PET-MAD-S 1.6 (machine-learned potential) gives Si1 V1 in P213 a unit cell volume of 103.7 Å³ and a number of atoms in the cell of 8.

PBEsol gives Hg4 Mg1 Te7 Zn2 in Imm2 a unit cell volume of 908.2 Å³ and a number of formula units Z of 2.

MACE-MPA-0 (machine-learned potential) gives iron selenide in P63/mmc a conventional cell volume (4 atoms) of 64.12 Å³ and a volume per atom of 16.03 Å³.

r2SCAN predicts that YRuB2 in Pnma has a cell volume (Z = 4) of 198.9 Å³.